Calculated properties

## thallium cadmium indium iodide TlCdInI₆ (No. 149)
DFT-r2SCAN results
formation energy per atom: -0.8 eV per atom

## aluminum titanium oxide AlTiO₃ (No. 5)
r2SCAN+U results
total magnetic moment per atom: 0.0 μ_B/atom

## SrCaGa3 (Cmcm)
DFT-r2SCAN results
remark: metallic, and in good metals electrons carry most of the heat
bulk modulus divided by modulus of rigidity: 1.39
P-wave velocity VP: 4.51 km s⁻¹
transverse acoustic velocity: 2.74 km s⁻¹
mean acoustic wave velocity: 3.03 km s⁻¹
Debye temperature: 304 K
minimal lattice thermal conductivity (k_min): 0.63 W/m·K

## SrNb2V2O11 (R-3m)
DFT-r2SCAN results
bulk modulus B0: 100 GPa

## ScIn(AsO4)2 (I-4m2)
DFT-r2SCAN results
elastic constant C11: 254 GPa
elastic constant C12: 59.0 GPa
elastic constant C13: 119 GPa
elastic constant C33: 368 GPa
elastic constant C44: 75.8 GPa
elastic constant C66: 31.1 GPa

## IrAsS (No. 29), hole carriers
HSE06 + spin-orbit coupling results
thermopower at 900 K for a doping level of 1e+18 cm⁻³: 779 μV K⁻¹
thermopower at 900 K for a doping level of 1e+19 cm⁻³: 580 μV K⁻¹
thermopower at 900 K for a doping level of 1e+20 cm⁻³: 383 μV K⁻¹
thermopower at 900 K for a doping level of 1e+21 cm⁻³: 192 μV K⁻¹

## intermetallic Y₅PtAu₄ (No. 123)
DFT-r2SCAN results
unscreened Drude ħω_p: 5.18 eV
lowest principal unscreened plasma frequency: 4.64 eV
ħω of the lowest plasmon: 11.32 eV
−ε′/ε″ (633 nm): 0.71
percentage of solar radiation absorbed by an opaque slab: 37 %
visible light transmission (VLT) through a 10 nm film: 56 %

## LaCdPO (No. 166)
mBEEF results
remark: doubtful: it includes the strain energy of another functional's geometry
formation energy per atom: -2.0 eV per atom